Formula  Space group  Theory  Result
WNBr3  Pmc2_1  r²SCAN+rVV10  volume of the unit cell 582.8 Å³; number of formula units Z 4; volume per atom 29.14 Å³
IrCoNi2Al4  Cm  r²SCAN  volume of the unit cell 391.6 Å³; number of atoms in the cell 32
ZrTiMo2Si4  Pmm2  r²SCAN  volume of the unit cell 125.5 Å³; number of formula units Z 1
Li6Al2Si  P-3m1  GGA-PBEsol  volume of the unit cell 137.3 Å³; number of atoms in the cell 9